DFT results

orthorhombic SrZrO<sub>3</sub>(001) deposited on cubic RbBr(110) / r²SCAN+rVV10 / interface separation energy: 0.618 J/m² / shortest distance across the interface: 2.65 Å / interface dipole (ID): 1.80 eV
trigonal SrGeTeO<sub>6</sub>(0001) deposited on trigonal La<sub>2</sub>O<sub>3</sub>(0001) / r²SCAN+rVV10 / interface separation energy: 0.71 J/m² / shortest distance across the interface: 2.31 Å
MgB<sub>2</sub>(10−11) (aluminium diboride type)/CuZn(110) interface / r²SCAN+rVV10 / work of interfacial separation per unit area: 2.39 J/m² / work of adhesion (limited to the metal's work of cohesion): 2.39 J/m² / contact angle: 61 deg / interfacial distance: 1.83 Å
L12 VRh<sub>3</sub>(111) deposited on hexagonal PrBr<sub>3</sub>(10-10) / r²SCAN+rVV10 (remark: this method failed a lab check: work of separation) / interface separation energy: 0.67 J/m²
barium hexafluorostannate (011̄2) with an indium phosphide (110) overlayer / r²SCAN+rVV10 / interface separation energy: 0.70 J/m² / shortest distance across the interface: 2.09 Å / interface dipole (ID): -0.53 eV
cubic CoSi<sub>2</sub>(110) deposited on fcc Cu(100), coincidence cell 3 / r²SCAN+rVV10 / interface separation energy: 3.33 J/m² / shortest distance across the interface: 2.28 Å / junction contact potential: 0.524 eV
fcc Pt(111) deposited on cubic Na<sub>2</sub>Se(110), coincidence cell 3 / r²SCAN+rVV10 (remark: this method failed a lab check: work of separation) / interface separation energy: 1.19 J/m²
orthorhombic TiSi(110) deposited on cubic BaSnO<sub>3</sub>(110) / r²SCAN+rVV10 (remark: this method failed a lab check: work of separation) / interface separation energy: 2.33 J/m²
orthorhombic BaPd(111) deposited on L12 NbRh<sub>3</sub>(100) / r²SCAN+rVV10 / interface separation energy: 2.31 J/m² / shortest distance across the interface: 2.58 Å / junction contact potential: -1.91 eV
fcc Rh(100) deposited on TiO<sub>2</sub>(112) (I4<sub>1</sub>/amd) / r²SCAN+rVV10 (remark: this method failed a lab check: work of separation) / interface separation energy: 1.54 J/m²
hexagonal TaB<sub>2</sub>(10-11) deposited on tetragonal Sr<sub>2</sub>Nb<sub>5</sub>O<sub>9</sub>(001) / r²SCAN+rVV10 / interface separation energy: 1.50 J/m² / shortest distance across the interface: 2.31 Å / junction contact potential: 3.18 eV
L21 Co<sub>2</sub>FeAl(100) deposited on tetragonal LaOCl(001) / r²SCAN+rVV10 (remark: this method failed a lab check: work of separation) / interface separation energy: 0.630 J/m²